{"compound": "Ag2GeTe2Se", "space_group": "Cmc21", "method": "r²SCAN+rVV10 and r²SCAN", "second-order elastic constant C44 [GPa]": 9.3, "second-order elastic constant C55 [GPa]": 12.6, "second-order elastic constant C66 [GPa]": 12.3}
{"compound": "CsCl-type TaMo", "system": "with the lattice vectors of MoW", "method": "HSE06", "density of states within about 0.2 eV of the Fermi energy [states/eV per atom]": 0.484, "average Fermi velocity [10⁵ m/s]": 9.492}
{"compound": "Au1 Ba1 F6 H1", "space_group": "P-1, no. 2", "method": "r²SCAN shifted to the HSE06 gap", "direct-transition absorption onset at α = 1 × 10⁴ cm⁻¹ [eV]": 5.02, "calculated excess of the optical onset over the energy gap [eV]": 0.28, "direct-transition absorption onset at α = 10 × 10⁴ cm⁻¹ [eV]": 6.68, "coefficient of direct absorption for 589 nm light [per μm]": 0.00, "theoretical maximum power conversion efficiency of a 0.5 μm thick solar cell from direct absorption [%]": 0.0}
{"compound": "francium lithium bismuth bromide Fr2LiBiBr6", "space_group": "Fm-3m, no. 225", "method": "r²SCAN shifted to the HSE06 gap+SOC", "refractive index in the long-wavelength limit": 2.05, "high-frequency dielectric constant ε_∞": 4.19, "RI at 589 nm": 2.18, "Abbe no.": 8.7, "direct-transition absorption onset at α = 1 × 10⁴ cm⁻¹ [eV]": 3.12, "calculated excess of the optical onset over the energy gap [eV]": 0.38}